compound	space group	functional	result
CuAl3P2S2	P-4m2, no. 115	MACE-MPA-0 (machine-learned potential)	unit cell volume (Z = 1) 158.9 Å³; volume per atom 19.86 Å³
La4FeSn	Immm, no. 71	DFT (r2SCAN)	volume of the conventional unit cell (24 atoms) 728.4 Å³; volume per atom 30.35 Å³
ThRu3B2	P6/mmm, no. 191	DFT (PBE)	unit cell volume (6 atoms) 81.84 Å³
SnPb2S2I2	C2/m, no. 12	rev-vdW-DF2	volume of the conventional unit cell (Z = 2) 467.4 Å³
zinc-blende iron mononitride	F-43m, no. 216	DFT (PBE)	unit cell volume 75.81 Å³; number of atoms in the cell 8; volume per atom 9.477 Å³
InGa4N3As2	R3m	DFT (PBEsol)	conventional cell volume (hexagonal axes) 490.5 Å³; number of formula units Z 3
WPtS3Te	P3m1	rev-vdW-DF2	unit-cell volume 122.0 Å³; number of formula units Z 1
Ba3VRhO6	C2/c, no. 15	PBE+U	cell volume V (44 atoms) 677.2 Å³